Computed values

Experiment gives AlO(OH) (Pnma) a formation enthalpy of -238.6 kcal/mol (diaspore). RPBE gives diaspore (aluminum oxyhydroxide) a ΔE<sub>f</sub> of -2.09 eV atom⁻¹.

r2SCAN+rVV10 gives cubic Ca(111) on top of orthorhombic LaRh(010) a work of interfacial separation of 1.16 J/m², a minimum distance across the interface d<sub>min</sub> of 3.05 Å and a contact potential V<sub>c</sub> of 0.249 eV.

r2SCAN+rVV10 gives AgInSbSe<sub>4</sub> (Imma) (at a temperature of 300 K) a median MFP of heat-carrying phonons of 23 nm, a median group velocity v<sub>g</sub> of the heat carriers of 1.6 km s⁻¹ and a median heat-carrier lifetime of 12 ps.

r2SCAN+rVV10 predicts that hexagonal InGaO<sub>3</sub>(0001) on top of rhombohedral CdCl<sub>2</sub>(0001) has a work of interfacial separation of 0.198 J/m², a minimum distance across the interface d<sub>min</sub> of 3.16 Å and an interface dipole Δ of 0.143 eV.

r²SCAN gives orthorhombic strontium hafnate (Pnma) a position of the strongest infrared absorption band of 523 cm^-1, an intensity of the strongest infrared line of 628 km/mol, a summed IR intensity ΣI_IR of 5507 km/mol and a highest polar LO phonon frequency of 706 cm^-1.

r2SCAN + SOC predicts that Ag<sub>2</sub>HgSI<sub>2</sub> (Cmc2<sub>1</sub>) has a thermoelectric power of the undoped crystal at 900 K with density-of-states scattering of -929 uV/K.

PET-OMAD-S (machine-learned potential) predicts that Ti<sub>2</sub>ZrC (P6<sub>3</sub>/mmc) has a lowest zone-center optical phonon frequency (negative if imaginary) of 42.51 cm^-1.

r²SCAN gives RuAlSi (P-1) a distance between the nearest ruthenium and silicon atoms of 2.49 Å and a distance between the nearest aluminum and silicon atoms of 2.51 Å.